Calculated properties

Al6 Hf1 Sc5 (Immm) | r²SCAN | interband part of Im ε(ω) at a photon energy of 0.5 eV 31 | interband part of Im ε(ω) at a photon energy of 0.75 eV 21 | interband part of Im ε(ω) at a photon energy of 1 eV 23 | interband part of Im ε(ω) at a photon energy of 1.25 eV 25 | interband part of Im ε(ω) at a photon energy of 1.5 eV 30 | interband part of Im ε(ω) at a photon energy of 2 eV 30